Computed values

r2SCAN+rVV10 run on silicon potassium magnesium oxide glass (Si0.77K0.14Mg0.09O1.7) (remark: a learned potential made the glass; the cells have voids) finished: electronic dielectric constant = 2.23, static dielectric constant = 5.02
HSE run on Ca2AuO2Br [R-3m], (11-20) surface, 9.4 Å film finished: surface ionization energy = 5.10 eV
r2SCAN+rVV10 run on Si3S4 [Cmmm] finished: volume = 24.4 Å³ per atom
r²SCAN run on strontium calcium sulfide SrCa5S6 [C2/m] finished: bulk over shear modulus = 1.44, longitudinal sound speed = 6.41 km/s, transverse sound speed = 3.85 km/s, mean sound speed = 4.26 km/s, Debye temperature = 440 K, minimum lattice thermal conductivity = 0.95 W/(m K)
r²SCAN run on NiPdZnIn [F-43m] finished: plasma frequency = 7.33 eV, rms Fermi velocity = 8.34 ×10⁵ m/s, resistivity times mean free path = 7.76 ×10⁻¹⁶ Ω m²
r2SCAN shifted to the HSE06 gap + SOC run on ordered W0.5Mo0.5Te2 [Cmm2] finished: refractive index at long wavelengths = 3.78, electronic permittivity = 14.3, refractive index at 589 nm = 4.49, birefringence at long wavelengths = 0.862, birefringence at 589 nm = 1.169, onset of direct absorption at 1 per μm = 1.24 eV
rVV10 run on LaFAt2 [R3m], isolated sheet, N = 2 layers finished: cleavage energy = 0.32 J/m²
r²SCAN run on Ca3IrO6 [P21/c] finished: percent change of axes for 1 percent of volume (a) = 0.35, percent change of axes for 1 percent of volume (b) = 0.26, percent change of axes for 1 percent of volume (c) = 0.35
r²SCAN run on lutetium yttrium oxide LuY3O6 [C2] (remark: signs depend on the cell's orientation) finished: electrons' part of the Pockels coefficient (r12) = 0.03 pm/V, electrons' part of the Pockels coefficient (r61) = 0.03 pm/V, electrons' part of the Pockels coefficient (r22) = 0.03 pm/V, electrons' part of the Pockels coefficient (r43) = -0.05 pm/V, electrons' part of the Pockels coefficient (r63) = 0.00 pm/V, electrons' part of the Pockels coefficient (r41) = 0.00 pm/V
r2SCAN+U run on Sr2Cr2O5N [P4/mmm] finished: electrons per atom (filled shells, Cr 3d) = 4.1, band centre from the Fermi level (filled shells, Cr 3d) = -3.46 eV, electrons per atom (filled shells, O 2p) = 5.0, band centre from the Fermi level (filled shells, O 2p) = -2.80 eV, electrons per atom (filled shells, N 2p) = 3.8, band centre from the Fermi level (filled shells, N 2p) = -3.49 eV
r²SCAN run on RbIF8 [P4/nmm] finished: computed least direct gap = 2.49 eV, computed band gap with spin-orbit coupling = 2.47 eV
r²SCAN run on Fe-Co compound Fe4Co [I4/mmm] finished: shear modulus = 93.9 GPa, Young's modulus = 242 GPa, Poisson ratio = 0.29, density = 8.12 g/cm³, universal anisotropy index = 0.65